DFT results

[r2SCAN meta-GGA] In1 Pd2 Sr1 in Pmmn: elastic constant (C44) = 11.0 GPa, elastic constant (C55) = 17.6 GPa, elastic constant (C66) = 32.1 GPa
[r2SCAN meta-GGA] In1 N1 O1 Zn1 in Pmc2₁, (110) facet, terminated by In1 N1 O1 Zn1 over In1 N1 O1 Zn1: surface energy = 1.38 J/m2
[r2SCAN meta-GGA] Cu1 Ni1 Rh1 Ta1 in I-4m2 (remark: metallic, and in good metals electrons carry most of the heat): electronic thermal conductivity by Wiedemann Franz at 300 K = 62 W/(m K), bulk over shear modulus = 2.75, longitudinal sound speed = 5.27 km/s, transverse sound speed = 2.61 km/s, mean sound speed = 2.93 km/s, Debye temperature = 368 K, minimum lattice thermal conductivity = 1.0 W/(m K)
[r2SCAN meta-GGA] Mo1 Nb1 Rh1 Ti1 in P4mm: elastic constant (C11) = 340 GPa, elastic constant (C12) = 163 GPa, elastic constant (C13) = 130 GPa, elastic constant (C33) = 362 GPa, elastic constant (C44) = 44.5 GPa, elastic constant (C66) = 54.8 GPa
[r2SCAN meta-GGA] CsNbO3 in P4mm (remark: without LO-TO splitting): highest zone-center phonon frequency = 863 cm-1
[vdW-DF-cx] Ga1 Se1 in C2: density = 5.04 g/cm³; vs observed: Ga1 Se1 (hexagonal (lamellar)): density 5.01 g/cm³
[r²SCAN shifted to the HSE06 gap] I2 O8 U1 in P2₁/c: refractive index at long wavelengths = 1.98, electronic permittivity = 3.91, refractive index at 589 nm = 2.03, birefringence at long wavelengths = 0.166, birefringence at 589 nm = 0.188, Abbe number = 27
[r²SCAN+rVV10 with HSE06 band edges] ordered GaSb₀.₅As₀.₅ in I-42d, Sb(Ga), in the growth regime where the defect forms most readily: formation energy with Fermi level at valence band top (charge +2) = 0.93 eV, formation energy with Fermi level at valence band top (charge +1) = 1.28 eV, formation energy with Fermi level at valence band top (charge 0) = 1.97 eV, formation energy with Fermi level at valence band top (charge -1) = 3.37 eV, formation energy with Fermi level at valence band top (charge -2) = 4.60 eV
[r²SCAN+rVV10] Cl5 K3 Pd1 in P4/mbm: nearest neighbours (Pd–Cl) = 2.30 Å, nearest neighbours (K–Cl) = 3.05 Å
[r2SCAN meta-GGA] F6 K1 Np1 in Fm-3m: magnetisation = 0.11 T
[HSE06 hybrid DFT] Nd2As4O9 in P-1 (remark: 4f levels left out): calculated least direct gap = 4.62 eV
[HSE06 hybrid DFT] zinc-blende GaAs in F-43m, Be on Ga's site next to a vacancy of As: metastable transition level above valence band (+2/+1) = 0.53 eV, metastable transition level below conduction band (+2/+1) = 0.82 eV, metastable transition level above valence band (+1/0) = 0.10 eV, metastable transition level below conduction band (+1/0) = 1.25 eV, metastable transition level above valence band (0/-1) = 1.15 eV, metastable transition level below conduction band (0/-1) = 0.20 eV
[r²SCAN with HSE06's shift] amorphous Ge47In13Te40 (remark: a learned potential made the glass; this method failed a lab check: Tauc gap, between like materials): calculated Tauc gap = 0.250 eV
[r²SCAN+rVV10 with HSE06 band edges] Ba2AgSb in Fm-3m, Sn on Sb's site, in the growth that favours it most: formation energy with Fermi level at valence band top (charge 0) = 0.42 eV, formation energy with Fermi level at valence band top (charge -1) = 0.42 eV
[r2SCAN meta-GGA] Ni3 Se4 Tl2 in Fmmm: electron density of states mass = 1.3 m_e, effective density of conduction states at 300 K = 3.7e+19 per cm³, distance to the next conduction band = 0.52 eV, hole mass = 1.7 m_e, hole density of states mass = 3.3 m_e, effective density of valence states at 300 K = 1.5e+20 per cm³
[HSE06 hybrid DFT] Ga2 O7 Si2 in P2₁/c: calculated least direct gap = 5.87 eV, calculated band gap with spin-orbit coupling = 5.83 eV
[r²SCAN+U+rVV10] CrI2 in C2/m: elastic constant (C11) = 28.9 GPa, elastic constant (C12) = 10.2 GPa, elastic constant (C13) = 6.7 GPa, elastic constant (C22) = 72.5 GPa, elastic constant (C23) = 7.9 GPa, elastic constant (C33) = 23.6 GPa
[r2SCAN meta-GGA] ordered Pb₂SnSe₀.₅Te₂.₅ in P3m1: volume = 33.1 Å³/atom
[r²SCAN with HSE06 band edges] hexagonal perovskite BaNiO₃, F(O), in the growth regime where the defect forms most readily (remark: further charges may be stable): formation energy with Fermi level in mid gap = 0.77 eV
[the RPA on formation and cohesion (on r²SCAN's orbitals)] Ru3 Ta2 in P2/m: cohesive energy by the RPA = 7.55 eV per atom, formation energy by the RPA = -0.37 eV per atom
[PBEsol+DMFT] Ca6 Fe2 O1 in Fm-3m: largest lasting moment of a d shell in the paramagnet = 2.964 μB, largest instantaneous moment of a d shell = 2.999 μB
[r2SCAN meta-GGA] Ge2 Pt2 Sr1 in I4/mmm: width of hyperbolic range = 0.00 eV, mean interband ε2 from 800 to 2500 nm = 30
[r2SCAN meta-GGA] Al1 Co2 Y6 in Immm: states at the Fermi level = 0.70 per eV per atom
[r2SCAN meta-GGA] O4 Rh1 Sc1 Zn1 in Imma: shear modulus = 60.2 GPa, Young's modulus = 163 GPa, Poisson ratio = 0.35, density = 5.81 g/cm³, hydrostatic bulk modulus = 178 GPa, universal anisotropy index = 0.27
[r2SCAN meta-GGA] Ge1 Si2 Sr2 Zn1 in P6₃/mmc: interband ε2 (3 eV) = 16, interband ε2 (5 eV) = 6.0
[r²SCAN+rVV10] Ce2 Mg1 Rb2 Se6 in C2/m: calculated least direct gap = 1.24 eV
[r2SCAN meta-GGA] U2Al3C4 in P63/mmc: states at the Fermi level per eV per atom of its element (U 6d) = 0.32, states at the Fermi level per eV per atom of its element (U 5f) = 2.77, states at the Fermi level per eV per atom of its element (Al 3p) = 0.019, states at the Fermi level per eV per atom of its element (C 2p) = 0.051
[r2SCAN meta-GGA] HfZrCo2 in P4/mmm: resistivity times mean free path along worst axis = 12.9 ×10⁻¹⁶ Ω m², spin polarisation of current = 51 %
[r²SCAN+rVV10] C₁₂H₈CuIN₄ in P-1: mean electron effective mass = 8.40 m_e
[r2SCAN meta-GGA] Ga4 Ni1 Pt2 Sr1 in R-3m: reflectance (450 nm) = 46 %, reflectance (550 nm) = 53 %, reflectance (633 nm) = 56 %, reflectance (650 nm) = 57 %
[r2SCAN meta-GGA] Pt1 Sc3 in Pnma: resistivity times mean free path along worst axis = 32.1 ×10⁻¹⁶ Ω m²
[HSE06 hybrid DFT] LiCa8Mn15Sb16 in Cm: calculated band gap = 0.00 eV